According to DFT (r2SCAN), PtTbSi [Pnma] (remark: metallic, and in good metals electrons carry most of the heat) has a Pugh's ratio B/G of 2.07, a longitudinal speed of sound of 4.50 km/s, a transverse sound velocity of 2.44 km/s, an average sound velocity of 2.72 km/s, a Debye temperature of 305 K and a minimum lattice contribution to the thermal conductivity of 0.74 W/m-K.
At the DFT (r2SCAN) level, BiCaF₆ [R-3] shows a Pugh's ratio B/G of 0.69, a longitudinal speed of sound of 2.15 km/s, a transverse sound velocity of 1.51 km/s, an average sound velocity of 1.64 km/s, a Debye temperature of 188 K and a minimum lattice contribution to the thermal conductivity of 0.42 W/m-K.